| crystal | space group | theory | remark | result |
|---|---|---|---|---|
| monoclinic CaCu2La | P2_1/m | r2SCAN | - | principal component of the electric field gradient at the calcium site -2.98 ×10²¹ V/m²; η of the EFG at Ca 0.56; Ca quadrupolar coupling constant CQ (absolute value) 2.94 MHz; position of the highest-frequency peak in the calcium NQR spectrum 0.609 MHz; principal component of the electric field gradient at the lanthanum site 5.74 ×10²¹ V/m²; η of the EFG at La 0.18 |
| SrLa2IrO6 | P21/c | r2SCAN | has imaginary modes; without LO-TO splitting | highest Γ-point phonon frequency 641 cm-1 |